DFT results

DFT-LDA gives tetragonal MgN$_2$SrZn in I4mm, #107 a volume of the conventional unit cell (10 atoms) of 153.6 Å³ and a volume per atom of 15.36 Å³.
GGA-PBEsol predicts that CGeTi$_2$ MAX phase has a volume of the conventional unit cell of 104.2 Å³ and a number of atoms in the cell of 8.
GGA-PBEsol gives monoclinic GePdPtSi in Pm, #6 a volume of the conventional unit cell of 123.0 Å³ and a number of formula units Z of 2.
r2SCAN meta-GGA predicts that tetragonal ClFNa in I4/mmm, #139 has a volume of the conventional unit cell (Z = 4) of 205.2 Å³.
PET-OMat-S (machine-learned potential) gives tetragonal AgCuHgSiTe$_4$ in I$\bar{4}$, #82 a volume of the conventional unit cell of 488.7 Å³, a number of formula units Z of 2 and a volume per atom of 30.54 Å³.
DFT-LDA predicts that Ca2Ni4AgBi3 in P-4m2 has a volume of the conventional unit cell (10 atoms) of 195.0 Å³ and a volume per atom of 19.50 Å³.
HSE06 hybrid DFT predicts that Ti2TaAl3 in P2/m has a volume of the conventional unit cell (6 atoms) of 97.18 Å³.
r2SCAN meta-GGA gives monoclinic O$_3$U in P2/m, #10 a volume of the conventional unit cell (20 atoms) of 378.8 Å³.
GGA-PBE predicts that Na3BiO4 in P2/c has a volume of the conventional unit cell of 218.6 Å³, a number of formula units Z of 2 and a volume per atom of 13.66 Å³.
r2SCAN meta-GGA gives monoclinic ordered CdSe$_{0.5}$Te$_{0.5}$ in Cm, #8 a volume of the conventional unit cell (24 atoms) of 766.6 Å³.
MACE-MPA-0 (machine-learned potential) gives MgTi4O8 in R-3m a volume of the conventional unit cell (hexagonal axes, Z = 3) of 452.6 Å³.
HSE06 hybrid DFT gives tetragonal Ga$_6$LaPd in P4/mmm, #123 a volume of the conventional unit cell of 152.9 Å³ and a number of formula units Z of 1.
GGA-PBEsol gives trigonal AsNSc$_2$ in P3m1, #156 a volume of the conventional unit cell of 78.66 Å³, a number of atoms in the cell of 4 and a volume per atom of 19.67 Å³.
PET-OMAD-S (machine-learned potential) predicts that In2GaAlN4 in Aem2 has a volume of the conventional unit cell of 416.7 Å³ and a number of formula units Z of 4.
SevenNet-l3i5 (machine-learned potential) predicts that monoclinic Cs$_2$O$_2$S$_2$W in C2/c, #15 has a volume of the conventional unit cell of 936.8 Å³, a number of atoms in the cell of 28 and a volume per atom of 33.46 Å³.
r2SCAN meta-GGA predicts that Pt4ZnGa2Ge in P1 has a volume of the conventional unit cell (8 atoms) of 119.2 Å³ and a volume per atom of 14.90 Å³.